## monoclinic ordered KTa₀.₅Nb₀.₅O₃ (Cm), uniaxial strain ε = +2% along [001]
r2SCAN+D3(BJ)-ATM results
hole mass (harmonic mean over directions): 1.639 m_e

## amorphous Zn₀.₅₃In₀.₂₂Ga₀.₁₆Sn₀.₀₉Ox
r2SCAN+rVV10 results
remark: a learned potential made the glass
electronic dielectric constant: 4.23
static dielectric constant: 13.3

## orthorhombic ZrTaPt₂Zn₂ (Pmmn)
DFT (r2SCAN) results
shear modulus: 35 GPa
Young's modulus: 99 GPa

## Sc2Zn2Al (P4/mbm)
DFT (r2SCAN) results
field gradient Vzz (Sc): -3.47 ×10²¹ V/m²
field gradient's asymmetry (Sc): 0.14
quadrupole coupling size (Sc): 18.4 MHz
highest NQR line (Sc): 3.94 MHz
field gradient Vzz (Zn): -3.52 ×10²¹ V/m²
field gradient's asymmetry (Zn): 0.73

## tetragonal Ir₅Sn₇ (I4mm)
PBEsol+SOC results
superconducting gap: 0.16 meV
gap spread: 55 %
London penetration depth: 100 nm
coherence length: 250 nm
Sommerfeld coefficient with phonon enhancement: 22 mJ/(K² mol of formula units)
states of both spins at Fermi level: 0.52 per eV per atom

## tetragonal Rh₃V₂O₁₀ (P4₂/mnm), double counting: following, bands: pbesol, kelvin: 600
PBEsol+DMFT at 600 K results
magnetic ions' share of the states at the poorer edge of the gap by DMFT, taken as 0 if there is no gap or a wide band sets it: 0.00 %
quasiparticle weight by DMFT: 0.00

## tetragonal Co₄Ni (I4/m)
DFT (r2SCAN) results
transverse speed of sound in a polycrystal: 3.073 km/s
elastic Debye temperature: 465.1 K

## monoclinic CaZrSn₂O₇ (C2)
DFT (r2SCAN) results
mean distance from the Sn site to its 4 nearest neighbours: 1.966 Å